Simulation summary

| formula | space group | functional | unit cell volume [Å³] | number of atoms in the cell |
|---|---|---|---|---|
| RbZnInAs2 | C2/m | HSE06 | 592.4 | 20 |